At the r2SCAN level, Mo5NiIr4 (P4/mmm, #123) shows a ρ × λ (worst axis) of 18.0 ×10⁻¹⁶ Ω m² and a transport spin polarization of 6 %.

According to r2SCAN, Ti12AlSn3 (Pmmm, #47) has a ρ × λ (worst axis) of 24.2 ×10⁻¹⁶ Ω m² and a transport spin polarization of 36 %.

At the r2SCAN level, AgAl3 (Pmmn, #59) shows a ρ × λ (worst axis) of 13.9 ×10⁻¹⁶ Ω m².

According to r2SCAN, CaLaAl (P63/mmc, #194) has a ρ × λ (worst axis) of 278 ×10⁻¹⁶ Ω m².